Calculated properties

MEAM (force field) gives rock salt NbC (space group Fm-3m, No. 225) (+1.2% [110] uniaxial strain) an E(ε) − E(0) of 2.277 meV atom⁻¹ and an axial stress under uniaxial loading (tensile positive) of 5.117 GPa.

DFT (PBEsol) predicts that GeTi3O8 (space group R3m, No. 160) (ε_biax = +1.2% in the (0001) plane) has an E(ε) − E(0) of 2.226 meV atom⁻¹ and an average of the two in-plane principal stresses (tension taken as positive) of 1.390 GPa.

vdW-DF-cx predicts that zinc blende InP (space group F-43m, No. 216) (ε_biax = +2% in the (110) plane) has an E(ε) − E(0) of 7.692 meV atom⁻¹ and an average of the two in-plane principal stresses (tension taken as positive) of 2.410 GPa.

DFT (PBEsol) predicts that hexagonal LiO (space group P63/mmc) (-3% biaxial strain in the (11-20) plane) has an E(ε) − E(0) of 9.689 meV atom⁻¹ and an average of the two in-plane principal stresses (tension taken as positive) of -6.128 GPa.

MACE-MPA-0 (machine-learned potential) predicts that C15 ZrW2 (ε_biax = -0.5% in the (110) plane) has an E(ε) − E(0) of 1.085 meV atom⁻¹ and an average of the two in-plane principal stresses (tension taken as positive) of -1.855 GPa.

DFT-LDA predicts that WMoN2 (space group P3m1, No. 156) (ε_biax = +3% in the (10-10) plane) has an E(ε) − E(0) of 31.82 meV atom⁻¹ and an average of the two in-plane principal stresses (tension taken as positive) of 14.68 GPa.

PET-OMAD-S (machine-learned potential) gives YGaN2 (space group P-4m2) (-3% biaxial strain in the (001) plane, other dimensions held) an E(ε) − E(0) of 27.28 meV atom⁻¹ and an average of the two in-plane principal stresses (tension taken as positive) of -10.38 GPa.

CHGNet 0.3.0 (machine-learned potential) gives Cs2AgSbCl6 double perovskite (space group Fm-3m) (+3.6% biaxial strain in the (111) plane, other dimensions held) an E(ε) − E(0) of 10.67 meV atom⁻¹ and an average of the two in-plane principal stresses (tension taken as positive) of 1.419 GPa.

DFT (PBE) predicts that SiGe (space group Pm, No. 6) (+0.8% [010] uniaxial strain) has an E(ε) − E(0) of 0.551 meV atom⁻¹ and an axial stress under uniaxial loading (tensile positive) of 1.085 GPa.

PET-MAD-S 1.6 (machine-learned potential) predicts that O3-NaRhO2 (ε_biax = +3% in the (0001) plane) has an E(ε) − E(0) of 14.85 meV atom⁻¹ and an average of the two in-plane principal stresses (tension taken as positive) of 7.344 GPa.

PET-MAD-S 1.6 (machine-learned potential) predicts that PbTiO4 (space group Cmmm) (+2.4% biaxial strain in the (001) plane) has an E(ε) − E(0) of 11.06 meV atom⁻¹ and an average of the two in-plane principal stresses (tension taken as positive) of 5.816 GPa.

GFN1-xTB (tight binding) predicts that CaF2-type CoSi2 (-2% [001] uniaxial strain) has an E(ε) − E(0) of 1.771 meV atom⁻¹ and an axial stress under uniaxial loading (tensile positive) of -2.135 GPa.

MACE-MPA-0+D3(BJ) (machine-learned potential) gives BeBrCl (space group Pbam, No. 55) (-2% [001] uniaxial strain) an E(ε) − E(0) of 1.541 meV atom⁻¹ and an axial stress under uniaxial loading (tensile positive) of -0.961 GPa.

Stillinger-Weber (force field) predicts that HgZnSe2 (space group P3m1, No. 156) (ε_biax = +0.5% in the (0001) plane) has an E(ε) − E(0) of 0.436 meV atom⁻¹ and an average of the two in-plane principal stresses (tension taken as positive) of 0.554 GPa.

PET-MAD-S 1.6 (machine-learned potential) predicts that 2H-SiC (space group P63mc) (+1.5% shear strain between [0001] and [11-20]) has an E(ε) − E(0) of 1.024 meV atom⁻¹ and a shear stress component of 2.137 GPa.

vdW-DF predicts that fluorite-type BaF2 (-2.4% [001] uniaxial strain) has an E(ε) − E(0) of 2.851 meV atom⁻¹ and an axial stress under uniaxial loading (tensile positive) of -1.826 GPa.